HSE06 run on C13H13ClN2O2 (space group P2_1) finished: calculated direct band gap = 4.09 eV, calculated E_gap with SO coupling = 4.03 eV
r2SCAN run on ScIr2Si2 (space group P4/nmm) (remark: metallic, and in good metals electrons carry most of the heat) finished: B/G ratio = 3.56, longitudinal elastic wave velocity (vl) = 5.22 km/s, transverse elastic wave velocity vt = 2.36 km/s, average sound velocity = 2.66 km/s, ΘD = 316 K, minimum phonon thermal conductivity = 0.88 W/m·K
r2SCAN run on In2PAs (space group Cc), neutral As-on-P antisite (site 2 of 2), 32-atom cell finished: mean outward NN displacement Δr around the defect = 0.058 Å, greatest distance moved by any host atom = 0.063 Å
HSE06 with spin–orbit coupling run on antimony(III) sulfide (space group R-3m) finished: intrinsic Seebeck coefficient at 600 K = -178 uV/K, intrinsic Seebeck coefficient at 900 K = -90 uV/K
r2SCAN+rVV10 run on AsS3Sr (space group P1) finished: energy above the hull (EAH) = 102 meV/atom, atomisation energy per atom = 3.86 eV/atom, crystal density = 3.12 g/cm3
r2SCAN run on AsCuMnS4 (space group Imma) finished: As 4p PDOS per atom integrated over occupied states = 2.6, S 3p PDOS per atom integrated over occupied states = 4.6, occupied S 3p band center relative to the Fermi level = -3.83 eV
r2SCAN+U run on CsO6Pu2 (space group P-1) finished: energy above the hull (EAH) = 63 meV/atom, crystal density = 6.81 g/cm3
r2SCAN run on AuF6Mg (space group R-3) finished: enthalpy of formation = -2.06 eV/atom
r2SCAN run on SSr2Te(10-14) slab (space group R-3m) finished: valence band maximum below the vacuum level = 4.39 eV
r2SCAN+U run on Nb9O25W(100) slab (space group C2), terminated by a half layer of O, with NbO beneath finished: work function φ = 4.53 eV
r2SCAN+rVV10 run on tantalum nitride (10-11) [P-62m] on strontium molybdate (001) finished: closest atomic contact across the interface = 1.98 Å, interface dipole barrier = 0.18 eV
r2SCAN+rVV10 run on AsAuF7 (space group P2_1/c) finished: shear modulus G = 6.7 GPa, Young modulus = 17.8 GPa, Poisson ratio = 0.32, crystal density = 5.18 g/cm3, bulk modulus B = 15.1 GPa, universal anisotropy factor AU = 5.5
r2SCAN+rVV10 run on RhSb3Sr3 (space group C2/m) finished: closest Rh–Sb contact distance = 2.59 Å, minimum Sb–Sb interatomic distance = 2.86 Å, closest Sr–Sb contact distance = 3.25 Å
r2SCAN run on Mg4Pd15Zn (space group P4/mmm) finished: Fermi-level DOS projected onto Pd 4d orbitals (per eV per Pd atom) = 1.03, Fermi-level DOS projected onto Zn 3d orbitals (per eV per Zn atom) = 0.012
BLYP run on triclinic copper(II) tungstate finished: calculated Eg = 0.78 eV [experimental value: band gap = 2.3 eV]
r2SCAN run on Sr2RuRhGe2 (space group P-4m2) finished: mean Sr Bader volume = 22.3 Å^3, mean Ru Bader volume = 19.7 Å^3, mean Rh Bader volume = 19.7 Å^3, mean Ge Bader volume = 27.4 Å^3